Compound  Functional  Remark  Glass-limit thermal conductivity at room temperature from Cahill's formula [W m-1 K-1]  High-temperature limit of the Cahill-Pohl minimum thermal conductivity [W m-1 K-1]  Longitudinal speed of sound [km/s]  S-wave velocity [km/s]
a-Ge–As–Te (33 at.% Ge, 17 at.% As and 50 at.% Te)  r²SCAN+rVV10  a learned potential made the glass; its conductivities tend to be high  0.28  0.29  2.44  1.34
a-AlPBOx (Al:P:B = 52:27:21)  r²SCAN+rVV10  a learned potential made the glass  1.1  1.3  6.08  3.44
amorphous Ge33Se51Te16  r²SCAN+rVV10  a learned potential made the glass; its conductivities tend to be high  0.27  0.27  2.28  1.25
a-SiAlBMgOx (Si:Al:B:Mg = 35:28:20:17)  r²SCAN+rVV10  a learned potential made the glass  1.2  1.4  6.26  3.57
a-TiTaZrOx (Ti:Ta:Zr = 50:26:24)  r²SCAN+rVV10  a learned potential made the glass  1.0  1.2  5.54  2.88
amorphous silicon zirconium oxide (Si0.78Zr0.22O2)  r²SCAN+rVV10  a learned potential made the glass  0.97  1.1  5.39  3.13
amorphous aluminum hafnium oxide (Hf/(Al+Hf) = 0.12)  r²SCAN+rVV10  a learned potential made the glass  1.3  1.7  7.20  3.89
a-In-Zn-O (cation ratio In:Zn = 73:27)  r²SCAN+rVV10  a learned potential made the glass  0.87  0.96  4.87  2.38
amorphous aluminum germanium oxide (Ge/(Al+Ge) = 0.2)  r²SCAN+rVV10  a learned potential made the glass  1.3  1.7  7.34  3.93
a-BSiZrOx (B:Si:Zr = 61:28:11)  r²SCAN+rVV10  a learned potential made the glass  0.87  0.95  4.46  2.57
a-Ge–Te–Se–S (20 at.% Ge, 30 at.% Te, 25 at.% Se and 25 at.% S)  r²SCAN+rVV10  a learned potential made the glass; its conductivities tend to be high  0.25  0.26  2.22  1.20
a-C:H (11 at.% H, 3.221 g/cm3)  r²SCAN+rVV10  a learned potential made the glass; the glass is under strong stress  1.8  6.6  16.5  10.5